Li2CaNi9 (R-3m)
functional: DFT-r2SCAN
unit cell volume (hexagonal axes, Z = 3): 461.2 Å³

hexagonal ZnAg2 (P-62m)
functional: DFT-r2SCAN
unit cell volume: 145.3 Å³
number of atoms in the cell: 9

LaYAl2O6 (R32)
functional: DFT-PBEsol
unit-cell volume (hexagonal axes, 30 atoms): 313.8 Å³
volume per atom: 10.46 Å³

CrB (Cmcm)
functional: PBE+D3
unit cell volume (Z = 4): 65.04 Å³

triclinic Al7Te8I3Cl2 (P1)
functional: r2SCAN+D4
volume of the conventional unit cell (Z = 2): 1341 Å³

tetragonal In2MgSr3 (P4/mmm)
functional: DFT-r2SCAN
unit-cell volume (6 atoms): 207.3 Å³
volume per atom: 34.55 Å³

orthorhombic MoTiC (Pmn21)
functional: PET-OMAD-S (machine-learned potential)
unit cell volume: 73.35 Å³
number of atoms in the cell: 6

orthorhombic InNaRb2O3 (Cmme)
functional: DFT-r2SCAN
cell volume V: 542.6 Å³
number of formula units Z: 4
volume per atom: 19.38 Å³

hexagonal Mn2Ta (P63/mmc)
functional: DFT-PBEsol
volume of the unit cell (12 atoms): 152.5 Å³

tetragonal Ag2MgGeS4 (I-4)
functional: PET-OMat-S (machine-learned potential)
cell volume V: 366.1 Å³
number of formula units Z: 2

Heusler MnFe2Si
functional: BEEF-vdW
cell volume V (Z = 4): 176.2 Å³
volume per atom: 11.01 Å³

tetragonal HgSnS2 (P4mm)
functional: rev-vdW-DF2
volume of the conventional unit cell: 98.65 Å³
number of formula units Z: 1
volume per atom: 24.66 Å³

trigonal Pd2Co5Fe (P3m1)
functional: DFT-r2SCAN
volume of the conventional unit cell (8 atoms): 96.69 Å³

rhombohedral CuSiSbTe (R3m)
functional: r2SCAN+rVV10
cell volume (hexagonal axes): 310.2 Å³
number of atoms in the cell: 12

monoclinic Fr3HBrF (C2/m)
functional: DFT-PBEsol
cell volume: 891.0 Å³
number of formula units Z: 4

tetragonal MgSrO2 (P4/nmm)
functional: B3PW91
unit cell volume: 110.2 Å³
number of formula units Z: 2

monoclinic Lu2O5Se (Cc)
functional: DFT-HSE06
unit cell volume (Z = 4): 418.6 Å³

L10 MnGa (P4/mmm)
functional: DFT (LDA)
conventional cell volume (2 atoms): 24.48 Å³

calcite-type GaBO3 (R-3c)
functional: DFT-PBE
cell volume V (hexagonal axes, Z = 6): 267.6 Å³

tetragonal Cr2Si (I4/mcm)
functional: DFT-r2SCAN
volume of the conventional unit cell (Z = 4): 162.2 Å³
volume per atom: 13.52 Å³

tetragonal SnFeLaO5 (P4/nmm)
functional: r2SCAN+U+rVV10
cell volume V (Z = 2): 245.9 Å³

monoclinic Bi2Na3SbTe6 (C2/m)
functional: DFT-r2SCAN
unit-cell volume (Z = 2): 782.6 Å³
volume per atom: 32.61 Å³

trigonal Al2Co5Te3 (P3m1)
functional: r2SCAN+rVV10
unit cell volume (Z = 2): 351.2 Å³
volume per atom: 17.56 Å³

tetragonal Cu3Mn5 (I4/mmm)
functional: DFT-PBEsol
remark: not the ground state; doubtful
conventional cell volume (16 atoms): 182.6 Å³

tetragonal TcV4 (I4/m)
functional: DFT-r2SCAN
cell volume (10 atoms): 133.4 Å³

Cu2HgO4 (P-1)
functional: DFT-r2SCAN
volume of the unit cell (Z = 1): 92.05 Å³

Y4BiO4Cl (C2/m)
functional: r2SCAN+rVV10
cell volume: 377.4 Å³
number of formula units Z: 2

trigonal NiMgKO6I (P312)
functional: CHGNet 0.3.0+D3(BJ) (machine-learned potential)
unit cell volume: 150.0 Å³
number of formula units Z: 1

monoclinic C4H7N5O2 (P21/c)
functional: r2SCAN+rVV10
unit-cell volume (Z = 4): 630.7 Å³

tetragonal YLiF4 (P4/mmm)
functional: DFT-r2SCAN
unit cell volume: 72.25 Å³
number of atoms in the cell: 6
volume per atom: 12.04 Å³

hexagonal Al3Pd2Sm (P6/mmm)
functional: rev-vdW-DF2
cell volume: 106.9 Å³
number of atoms in the cell: 6

Mg3Sn3Se4Te2 (C2/m)
functional: SevenNet-0 (machine-learned potential)
volume of the unit cell (Z = 2): 639.5 Å³